Within DFT-PBEsol, rhombohedral As2Cl12Cs4Mg (R-3m, #166) is found to have a volume of the conventional unit cell (hexagonal axes) of 1640 Å³ and a number of atoms in the cell of 57.
Within SevenNet-0 (machine-learned potential), trigonal La2Sr (P-3m1, #164) is found to have a cell volume V of 127.4 Å³ and a number of formula units Z of 1.
Within DFT-PBE, Si3Ge2C (Pm) is found to have a unit cell volume (Z = 2) of 210.4 Å³.
Within MACE-MPA-0 (machine-learned potential), tetragonal CuGaTe4Zn2 (I-42m, #121) is found to have a unit cell volume (Z = 2) of 466.6 Å³.
Within rVV10, triclinic C10H14MgN4O8 (P-1, #2) is found to have a conventional cell volume of 343.2 Å³ and a number of formula units Z of 1.
Within DFT-PBE, cubic GeHgV6 (Pm-3, #200) is found to have a volume of the unit cell of 114.9 Å³ and a number of formula units Z of 1.
cubic Ag2AuBi (F-43m, #216) was studied in PET-OMat-S (machine-learned potential), where its conventional cell volume equals 339.5 Å³ and its number of atoms in the cell equals 16.
Within optB88-vdW, InGaSe2 (R3m) is found to have a volume of the unit cell (hexagonal axes, 12 atoms) of 338.0 Å³.